Calculated properties

Calculations on rhombohedral Ba6As3N (R-3, rhombohedral) with r2SCAN+rVV10 yield a Bader partial charge averaged over Ba sites of 1.26 e, a Bader partial charge averaged over As sites of -1.90 e and a Bader partial charge averaged over N sites of -1.88 e.

Calculations on YFeF6 (Fm-3m) with r2SCAN+U yield a Bader partial charge averaged over Y sites of 2.44 e, a Bader partial charge averaged over Fe sites of 2.20 e and a Bader partial charge averaged over F sites of -0.77 e.

Calculations on Sr3Sn13 (Amm2) with r²SCAN yield a Bader partial charge averaged over Sr sites of 1.35 e and a Bader partial charge averaged over Sn sites of -0.31 e.

Calculations on tetragonal Ba4SbP2 (I-42d, tetragonal) with r2SCAN+rVV10 yield a Bader partial charge averaged over Ba sites of 1.27 e, a Bader partial charge averaged over Sb sites of -1.59 e and a Bader partial charge averaged over P sites of -1.75 e.

Calculations on tetragonal aluminum arsenate (I-4, tetragonal) with r²SCAN yield a Bader partial charge averaged over Al sites of 2.59 e, a Bader partial charge averaged over As sites of 2.96 e and a Bader partial charge averaged over O sites of -1.39 e.

With r²SCAN, we obtain for hexagonal intermetallic Pd5AuAl3 (P63/mcm, hexagonal) a Bader partial charge averaged over Pd sites of -0.98 e, a Bader partial charge averaged over Au sites of -0.52 e and a Bader partial charge averaged over Al sites of 1.81 e.

With r²SCAN, we obtain for KNa3In9 (Cmce) a Bader partial charge averaged over K sites of 0.75 e, a Bader partial charge averaged over Na sites of 0.81 e and a Bader partial charge averaged over In sites of -0.35 e.

Calculations on hexagonal intermetallic LaRhCu (P-6m2, hexagonal) with r²SCAN yield a Bader partial charge averaged over La sites of 1.54 e, a Bader partial charge averaged over Rh sites of -1.12 e and a Bader partial charge averaged over Cu sites of -0.42 e.

With r2SCAN+rVV10, we obtain for monoclinic C20H16N2 (P21, monoclinic) a Bader partial charge averaged over C sites of 0.09 e, a Bader partial charge averaged over H sites of 0.06 e and a Bader partial charge averaged over N sites of -1.35 e.

With r²SCAN, we obtain for cubic terbium hexaboride (Pm-3m, cubic) a Bader partial charge averaged over Tb sites of 1.87 e and a Bader partial charge averaged over B sites of -0.31 e.

With r2SCAN+U+rVV10, we obtain for monoclinic FrMoBr6 (francium molybdenum bromide) (C2/c, monoclinic) a Bader partial charge averaged over Fr sites of 0.87 e, a Bader partial charge averaged over Mo sites of 1.82 e and a Bader partial charge averaged over Br sites of -0.45 e.

With r²SCAN, we obtain for monoclinic intermetallic Ca2LaPd2 (P21/m, monoclinic) a Bader partial charge averaged over Ca sites of 1.27 e, a Bader partial charge averaged over La sites of 1.21 e and a Bader partial charge averaged over Pd sites of -1.88 e.

Calculations on orthorhombic SrIrO4 (strontium iridium oxide) (Pbcm, orthorhombic) with r²SCAN yield a Bader partial charge averaged over Sr sites of 1.66 e, a Bader partial charge averaged over Ir sites of 2.24 e and a Bader partial charge averaged over O sites of -0.98 e.

With r²SCAN, we obtain for Mn4GaGe3 (R3) a Bader partial charge averaged over Mn sites of 0.44 e, a Bader partial charge averaged over Ga sites of -0.16 e and a Bader partial charge averaged over Ge sites of -0.53 e.

With r²SCAN, we obtain for orthorhombic intermetallic Ta5V (Cmcm, orthorhombic) a Bader partial charge averaged over Ta sites of -0.05 e and a Bader partial charge averaged over V sites of 0.27 e.

Calculations on BaSrPd3P3 (Immm) with r²SCAN yield a Bader partial charge averaged over Ba sites of 1.29 e, a Bader partial charge averaged over Sr sites of 1.42 e, a Bader partial charge averaged over Pd sites of -0.30 e and a Bader partial charge averaged over P sites of -0.60 e.

Calculations on orthorhombic intermetallic Zr2Al3 (Fdd2, orthorhombic) with r²SCAN yield a Bader partial charge averaged over Zr sites of 1.06 e and a Bader partial charge averaged over Al sites of -0.71 e.

Calculations on trigonal BaSrCu2Sb2 (barium strontium copper antimonide) (P-3m1, trigonal) with r2SCAN+rVV10 yield a Bader partial charge averaged over Ba sites of 1.29 e, a Bader partial charge averaged over Sr sites of 1.42 e, a Bader partial charge averaged over Cu sites of -0.24 e and a Bader partial charge averaged over Sb sites of -1.11 e.

Calculations on orthorhombic SrLiBS3 (Pnma, orthorhombic) with r²SCAN yield a Bader partial charge averaged over Li sites of 0.90 e, a Bader partial charge averaged over Sr sites of 1.57 e, a Bader partial charge averaged over B sites of 1.70 e and a Bader partial charge averaged over S sites of -1.39 e.

Calculations on LaY3Mg (C2/m) with r²SCAN yield a Bader partial charge averaged over La sites of 0.30 e, a Bader partial charge averaged over Y sites of 0.22 e and a Bader partial charge averaged over Mg sites of -0.94 e.

Calculations on orthorhombic ordered Ba0.125Sr0.375Ca0.5 (Immm, orthorhombic) with r²SCAN yield a Bader partial charge averaged over Ba sites of 0.05 e, a Bader partial charge averaged over Sr sites of 0.45 e and a Bader partial charge averaged over Ca sites of -0.35 e.

Calculations on triclinic Ca4HfN4 (calcium hafnium nitride) (P-1, triclinic) with r²SCAN yield a Bader partial charge averaged over Ca sites of 1.43 e, a Bader partial charge averaged over Hf sites of 2.13 e and a Bader partial charge averaged over N sites of -1.97 e.

Calculations on orthorhombic zinc telluride (Pmmn, orthorhombic) with r2SCAN+rVV10 yield a Bader partial charge averaged over Zn sites of 0.60 e and a Bader partial charge averaged over Te sites of -0.60 e.

Calculations on monoclinic Li2ThTe3 (lithium thorium telluride) (C2/m, monoclinic) with r2SCAN+rVV10 yield a Bader partial charge averaged over Li sites of 0.91 e, a Bader partial charge averaged over Th sites of 2.05 e and a Bader partial charge averaged over Te sites of -1.29 e.

With r²SCAN, we obtain for rhombohedral intermetallic Pd2CuAu (R3m, rhombohedral) a Bader partial charge averaged over Pd sites of -0.10 e, a Bader partial charge averaged over Cu sites of 0.25 e and a Bader partial charge averaged over Au sites of -0.05 e.

With r²SCAN, we obtain for UNpSbN2 (I4mm) a Bader partial charge averaged over U sites of 2.14 e, a Bader partial charge averaged over Np sites of 1.93 e, a Bader partial charge averaged over Sb sites of -1.10 e and a Bader partial charge averaged over N sites of -1.49 e.

With r2SCAN+U, we obtain for trigonal RbCaNpCl6 (rubidium calcium neptunium chloride) (P-31c, trigonal) a Bader partial charge averaged over Rb sites of 0.90 e, a Bader partial charge averaged over Ca sites of 1.60 e, a Bader partial charge averaged over Np sites of 2.12 e and a Bader partial charge averaged over Cl sites of -0.77 e.

With r²SCAN, we obtain for cubic CuNi5Se8 (copper nickel selenide) (F-43m, cubic) a Bader partial charge averaged over Cu sites of 0.44 e, a Bader partial charge averaged over Ni sites of 0.52 e and a Bader partial charge averaged over Se sites of -0.38 e.

Calculations on orthorhombic Sr5GeSb2 (Pnma, orthorhombic) with r2SCAN+rVV10 yield a Bader partial charge averaged over Sr sites of 1.33 e, a Bader partial charge averaged over Ge sites of -2.44 e and a Bader partial charge averaged over Sb sites of -2.10 e.

With r2SCAN+rVV10, we obtain for cubic Y2SnS4 (yttrium tin sulfide) (Fd-3m, cubic) a Bader partial charge averaged over Y sites of 2.03 e, a Bader partial charge averaged over Sn sites of 1.14 e and a Bader partial charge averaged over S sites of -1.30 e.

With r²SCAN, we obtain for tetragonal Fe2CoAuN (iron cobalt gold nitride) (P4/mmm, tetragonal) a Bader partial charge averaged over Fe sites of 0.90 e, a Bader partial charge averaged over Co sites of 0.61 e, a Bader partial charge averaged over Au sites of -0.93 e and a Bader partial charge averaged over N sites of -1.48 e.

With r²SCAN, we obtain for Y3Mg4Cu4 (Immm) a Bader partial charge averaged over Y sites of 1.52 e, a Bader partial charge averaged over Mg sites of 1.32 e and a Bader partial charge averaged over Cu sites of -2.46 e.